r²SCAN+rVV10 and r²SCAN predicts that C₂H₉Ag₂N₂S₃Sb (Pc) has a second-order elastic constant C44 of 9.3 GPa, a second-order elastic constant C55 of 13.6 GPa, a second-order elastic constant C66 of 9.3 GPa, a second-order elastic constant C15 of -0.7 GPa, a second-order elastic constant C25 of 0.1 GPa and a second-order elastic constant C35 of 2.4 GPa. MACE-MPA-0 (machine-learned potential) predicts that Cd₃Au₃Ag₂ (C2/m) has a G_Hill of 18.73 GPa, a modulus of elasticity (Hill average) of 52.36 GPa, a highest zone-center phonon frequency of the computed cell of 145.5 cm⁻¹, an enthalpy of mixing ΔH_mix from the Cmmm end members Au₃Ag and Cd₃Ag of -101.4 meV atom⁻¹, a νH of 0.398 and a longitudinal acoustic velocity (polycrystalline average) of 2.970 km/s. r²SCAN gives Sr₃ZnIn (Cmcm) a shear modulus of 15.0 GPa, a Young's modulus (Y) of 36.8 GPa, a ν of 0.22, a crystallographic density Dx of 4.05 g/cm^3, a bulk modulus −V(∂P/∂V) of 21.8 GPa and a universal anisotropy index (5G_V/GR + KV/KR − 6) of 0.28. r²SCAN gives LaFeIrSi₂ (I4̄m2) a second-order elastic constant C11 of 226 GPa, a second-order elastic constant C12 of 96.1 GPa, a second-order elastic constant C13 of 78.6 GPa, a second-order elastic constant C33 of 143 GPa, a second-order elastic constant C44 of 95.6 GPa and a second-order elastic constant C66 of 67.3 GPa. r²SCAN predicts that Ga₂N (C222₁) has a decomposition energy ΔEd (compound minus competing phases) of 35 meV atom⁻¹ and a density of states at the Fermi level of 0.10 per eV per atom. HSE06 + spin-orbit coupling gives half-Heusler ThPtSn a ratio of electrical conductivity to relaxation time at 600 K without doping of 0.0016 ×10¹⁸ per Ω m s and a ratio of electrical conductivity to relaxation time at 900 K without doping of 0.066 ×10¹⁸ per Ω m s. r²SCAN predicts that the 189Os Mössbauer spectrum of Sc2OsZn (P4/mmm) has an Os Mössbauer isomer shift with respect to the ¹⁸⁹Ir source of -1.13 mm/s. r²SCAN + spin-orbit coupling gives Nb₃TeI₄Cl₃ (P3m1) an Eg (r2SCAN+SOC) of 0.90 eV.